Calculated properties

At the r2SCAN+U+rVV10 level, InCrCl6 in C2 (at 300 K) shows a median group speed of heat-carrying modes in the direction of poorest heat conduction of 1.3 km/s and a median lifetime of phonons carrying heat along the worst-conducting direction of 19 ps.

At the r2SCAN meta-GGA level, the (001) surface of Ca2BN2H in Pnma (ending in Ca over N, from the bulk band edges) shows an E_vac − E_VBM of 5.10 eV.

According to r2SCAN with spin–orbit coupling, electron transport in Li2Sr6Cr2ON8 in P-1 has a maximum power factor divided by relaxation time at room temperature of 7.9 ×10¹⁰ W/(m K² s), a maximum power factor divided by relaxation time at 600 K of 17 ×10¹⁰ W/(m K² s) and a maximum power factor divided by relaxation time at 900 K of 20 ×10¹⁰ W/(m K² s).

At the r2SCAN meta-GGA level, Zr5Fe3 in P4/mmm shows a 4d-projected local density of states at the Fermi level per eV per zirconium atom of 0.80 and a 3d-projected local density of states at the Fermi level per eV per iron atom of 0.99.